{"formula": "ordered YAlGe0.5Si0.5", "sg": "C2/m", "xc": "PET-OMAD-S (machine-learned potential)", "conventional cell volume (24 atoms) [Å³]": 467.0}
{"formula": "AgZn3", "sg": "Pmm2", "xc": "r2SCAN", "unit cell volume (4 atoms) [Å³]": 59.44, "volume per atom [Å³]": 14.86}
{"formula": "Mg2CoZnCu2", "sg": "C2/m", "xc": "PET-OMat-S (machine-learned potential)", "volume of the unit cell [Å³]": 173.2, "number of atoms in the cell": 12}
{"formula": "scheelite-type sodium lanthanum tungstate", "sg": "I-4", "xc": "PET-MAD-S 1.6 (machine-learned potential)", "cell volume [Å³]": 332.0, "number of atoms in the cell": 24}
{"formula": "HfTa2Nb", "sg": "Immm", "xc": "r2SCAN", "unit cell volume (8 atoms) [Å³]": 151.5, "volume per atom [Å³]": 18.94}
{"formula": "In3AuSn", "sg": "Cm", "xc": "PBEsol", "unit cell volume [Å³]": 240.1, "number of atoms in the cell": 10}
{"formula": "rutile vanadium dioxide", "xc": "r2SCAN+U+rVV10", "conventional cell volume (Z = 2) [Å³]": 58.62}
{"formula": "Cs2ZrCl6", "sg": "P-3m1", "xc": "MS1", "unit cell volume [Å³]": 298.2, "number of atoms in the cell": 9}
{"formula": "ScTa4Fe5", "sg": "P4/mmm", "xc": "r2SCAN", "unit-cell volume [Å³]": 145.5, "number of formula units Z": 1, "volume per atom [Å³]": 14.55}
{"formula": "InGaAl2Sb4", "sg": "Cm", "xc": "PBEsol", "unit cell volume [Å³]": 484.6, "number of formula units Z": 2}
{"formula": "Co2Ni", "sg": "P-3m1", "xc": "PBEsol", "unit cell volume [Å³]": 31.19, "number of formula units Z": 1, "volume per atom [Å³]": 10.40}
{"formula": "TiZn7", "sg": "Fm-3m", "xc": "PBEsol", "conventional cell volume (Z = 4) [Å³]": 461.9, "volume per atom [Å³]": 14.44}
{"formula": "Mn2CoAl", "sg": "F-43m", "xc": "CHGNet 0.3.0 (machine-learned potential)", "volume of the conventional unit cell (Z = 4) [Å³]": 189.2, "volume per atom [Å³]": 11.82}
{"formula": "Ga2SeTe2", "sg": "Imm2", "xc": "HSE06", "unit-cell volume (10 atoms) [Å³]": 303.4, "volume per atom [Å³]": 30.34}
{"formula": "ReSSe", "sg": "P-6m2", "xc": "PBE+D3(BJ)", "cell volume (Z = 4) [Å³]": 214.5}
{"formula": "Y2ZnN", "sg": "Cmcm", "xc": "PBEsol", "volume of the conventional unit cell (16 atoms) [Å³]": 291.5}
{"formula": "FeIr2Zn", "sg": "P4/mmm", "xc": "vdW-DF-cx", "remark": "not the ground state", "cell volume V [Å³]": 52.65, "number of atoms in the cell": 4}
{"formula": "Nb2TiTaC4", "sg": "P3m1", "xc": "vdW-DF3-opt2", "volume of the unit cell [Å³]": 100.9, "number of formula units Z": 1}
{"formula": "Cs2NaBiCl6", "sg": "Fm-3m", "xc": "HSE06", "unit cell volume (Z = 4) [Å³]": 1324}
{"formula": "Ta2CrCo3", "sg": "R-3m", "xc": "vdW-DF2", "conventional cell volume (hexagonal axes) [Å³]": 245.8, "number of formula units Z": 3, "volume per atom [Å³]": 13.66}
{"formula": "IrSi", "sg": "P213", "xc": "SevenNet-0 (machine-learned potential)", "cell volume (Z = 4) [Å³]": 109.6}
{"formula": "LaNiSn2", "sg": "Cmcm", "xc": "r2SCAN", "conventional cell volume (16 atoms) [Å³]": 377.0}
{"formula": "Bi3InGa2N6", "sg": "P3m1", "xc": "PET-OMAD-S (machine-learned potential)", "cell volume V [Å³]": 193.4, "number of formula units Z": 1}
{"formula": "Zn3SnO", "sg": "Pm-3m", "xc": "r2SCAN+SOC", "unit cell volume (5 atoms) [Å³]": 78.07, "volume per atom [Å³]": 15.61}
{"formula": "Ag2Nb3S6Te", "sg": "Amm2", "xc": "r2SCAN", "unit cell volume (Z = 2) [Å³]": 473.2, "volume per atom [Å³]": 19.72}
{"formula": "K2TiAs2", "sg": "Ibam", "xc": "PBE", "unit cell volume (20 atoms) [Å³]": 642.6}
{"formula": "NaCl-type strontium oxide", "xc": "rigid-ion Morse (force field)", "unit cell volume (8 atoms) [Å³]": 136.2}
{"formula": "Al3GaP4", "sg": "P-43m", "xc": "PET-MAD-S 1.6 (machine-learned potential)", "volume of the conventional unit cell [Å³]": 163.7, "number of formula units Z": 1}
{"formula": "sphalerite-type cadmium selenide", "xc": "revM06", "volume of the conventional unit cell [Å³]": 231.1, "number of formula units Z": 4}
{"formula": "La4Be2Sb5As3", "sg": "Pmm2", "xc": "r2SCAN+rVV10", "unit cell volume [Å³]": 354.6, "number of atoms in the cell": 14}
{"formula": "TiTa5Mo6", "sg": "Immm", "xc": "r2SCAN", "conventional cell volume (24 atoms) [Å³]": 395.8, "volume per atom [Å³]": 16.49}
{"formula": "Ti14W4B4C17", "sg": "P-3m1", "xc": "r2SCAN", "cell volume V [Å³]": 386.5, "number of atoms in the cell": 39}